First-principles data

Ba2TiSnO6 in #225 by DFT (PBE) => volume of the conventional unit cell 563.0 Å³, number of formula units Z 4
Pb7Se4Te3 in R3m by DFT (PBEsol) => volume of the conventional unit cell (hexagonal axes) 1279 Å³, number of atoms in the cell 42
Ta8Pb in #139 by r2SCAN+rVV10 => volume of the conventional unit cell 333.1 Å³, number of atoms in the cell 18
Ruddlesden-Popper dibarium stannate by rigid-ion Morse (force field) => volume of the conventional unit cell 229.0 Å³, number of atoms in the cell 14
NiNb2O6 in P42/mnm by DFT (r2SCAN) => volume of the conventional unit cell 202.7 Å³, number of atoms in the cell 18, volume per atom 11.26 Å³
CaHfS3 (calcium hafnium sulfide) in #62 by r2SCAN+rVV10 => volume of the conventional unit cell 425.6 Å³, number of formula units Z 4, volume per atom 21.28 Å³
WC (tungsten monocarbide) in #194 by DFT (PBE) => volume of the conventional unit cell 42.51 Å³, number of atoms in the cell 4
Fe4Pd in #69 by DFT (PBEsol) => volume of the conventional unit cell 239.7 Å³, number of formula units Z 4, volume per atom 11.99 Å³
PtCu3 in I4/mmm by DFT (PBEsol) => volume of the conventional unit cell (Z = 4) 197.6 Å³
AgSnF6 in #2 by hybrid DFT (HSE06) => volume of the conventional unit cell (8 atoms) 130.7 Å³
UTeO6 in #148 by DFT (r2SCAN) => volume of the conventional unit cell (hexagonal axes) 348.2 Å³, number of atoms in the cell 24
LaCo2Ge in #166 by DFT (r2SCAN) => volume of the conventional unit cell (hexagonal axes) 214.1 Å³, number of atoms in the cell 12
Lu2IrCoC2 in #47 by MACE-MPA-0 (machine-learned potential) => volume of the conventional unit cell (6 atoms) 89.48 Å³
MoRe3O8 in #3 by DFT (r2SCAN) => volume of the conventional unit cell (Z = 1) 125.6 Å³, volume per atom 10.47 Å³
Ce4Ni15Al5 in #65 by DFT (r2SCAN) => volume of the conventional unit cell (Z = 2) 686.4 Å³
Tl2GeF6 (thallium hexafluorogermanate) in #164 by PET-OMat-S (machine-learned potential) => volume of the conventional unit cell 155.3 Å³, number of formula units Z 1, volume per atom 17.25 Å³